| Crystal | Symmetry | Method | Result |
|---|---|---|---|
| ordered CaSn0.5Si0.5O3 | C2/m, monoclinic | rigid-ion Morse (force field) | volume of the conventional unit cell 220.5 Å³; number of atoms in the cell 20 |
| AsGa2InP2 | P3m1, trigonal | GFN1-xTB (tight binding) | conventional cell volume (Z = 1) 142.5 Å³ |
| Hg3PbSe4 | Pmn21, orthorhombic | r2SCAN meta-GGA | unit cell volume 512.2 Å³; number of formula units Z 2 |
| Sr2CeO4 (distrontium cerate) | Pbam, orthorhombic | r2SCAN meta-GGA | unit cell volume (14 atoms) 228.8 Å³ |
| ordered In0.2Ga0.8P0.6Sb0.4 | Imm2, orthorhombic | r2SCAN meta-GGA | volume of the unit cell (20 atoms) 490.9 Å³ |
| Eu5Pb3 | I4/mcm, tetragonal | r2SCAN meta-GGA | unit cell volume 1078 Å³; number of formula units Z 4 |
| InPO4 (indium phosphate) | Cmmm, orthorhombic | SevenNet-l3i5 (machine-learned potential) | conventional cell volume 123.3 Å³; number of atoms in the cell 12; volume per atom 10.28 Å³ |
| B2 AgLa | - | DFT (PBEsol) | unit cell volume (2 atoms) 52.82 Å³; volume per atom 26.41 Å³ |
| Sn5Si3 | P-43m | GFN1-xTB (tight binding) | unit cell volume (8 atoms) 231.4 Å³ |
| CdCsLaTe3 | Cmcm, orthorhombic | r2SCAN+rVV10 | volume of the conventional unit cell (24 atoms) 944.2 Å³; volume per atom 39.34 Å³ |
| Br3HSi | P63, hexagonal | HSE06+D3 | cell volume (Z = 2) 287.9 Å³ |
| PdPtSi2 | Pmn21, orthorhombic | DFT (PBE) | unit cell volume (Z = 2) 121.7 Å³ |
| O6SbTeTl | P312, trigonal | HSE06 hybrid DFT | cell volume (Z = 1) 152.9 Å³; volume per atom 16.98 Å³ |
| AgMo6Pt | Pm-3, cubic | EAM (force field) | unit cell volume (Z = 1) 130.2 Å³ |
| C2HfTa2V | Pm, monoclinic | PET-OMAD-S (machine-learned potential) | volume of the conventional unit cell 80.48 Å³; number of formula units Z 1; volume per atom 13.41 Å³ |
| BiITe | P3m1, trigonal | PET-MAD-S 1.6+D3(BJ) (machine-learned potential) | conventional cell volume (Z = 1) 113.7 Å³ |
| Ge2HfSi2W | P4mm, tetragonal | revTPSS | unit-cell volume 91.20 Å³; number of formula units Z 1 |
| Al3Mg3RhSi2 | P-62m, hexagonal | TM | unit cell volume 149.6 Å³; number of formula units Z 1 |
| NaBiWMoO8 | I-4 | r2SCAN meta-GGA | volume of the conventional unit cell (Z = 2) 316.8 Å³; volume per atom 13.20 Å³ |
| zircon-type lutetium orthovanadate | I41/amd, tetragonal | PET-OMAD-S (machine-learned potential) | unit-cell volume 309.2 Å³; number of atoms in the cell 24; volume per atom 12.88 Å³ |
| Cs2RuBr6 | Fm-3m | vdW-DF2 | volume of the conventional unit cell 1304 Å³; number of atoms in the cell 36 |
| AlLaSe3 | R-3c, rhombohedral | HSE06 hybrid DFT | unit cell volume (hexagonal axes, Z = 6) 711.0 Å³ |
| HgOTi3 | Pm-3m, cubic | r2SCAN meta-GGA | cell volume (Z = 1) 73.20 Å³; volume per atom 14.64 Å³ |
| MoNb2CN2 | P-6m2 | DFT (PBEsol) | volume of the conventional unit cell (Z = 1) 63.41 Å³; volume per atom 10.57 Å³ |
| Br5Cs3Mn | I4/mcm, tetragonal | DFT (PBE) | unit cell volume 1530 Å³; number of atoms in the cell 36 |
| ordered Mg0.5Cd0.25Zn0.25Te0.5Se0.5 | Pmm2, orthorhombic | DFT (PBEsol) | conventional cell volume 229.9 Å³; number of atoms in the cell 8 |
| Sr2NiIrO6 | R-3 | r2SCAN meta-GGA | unit-cell volume (hexagonal axes, Z = 3) 361.8 Å³; volume per atom 12.06 Å³ |
| monoclinic Cu2S3Si | Cc, monoclinic | r2SCAN0 | unit cell volume 422.2 Å³; number of formula units Z 4; volume per atom 17.59 Å³ |
| Ge6Si5Sn | Cm, monoclinic | r2SCAN meta-GGA | unit-cell volume 537.4 Å³; number of atoms in the cell 24 |
| CsKPdSi2 | P-6m2, hexagonal | rev-vdW-DF2 | unit-cell volume 204.7 Å³; number of atoms in the cell 5 |
| CsFeO2 | P41212, tetragonal | r2SCAN+U | unit cell volume 300.6 Å³; number of atoms in the cell 16 |
| paraelectric lithium tantalate | - | PW91 | cell volume (hexagonal axes, Z = 6) 327.1 Å³ |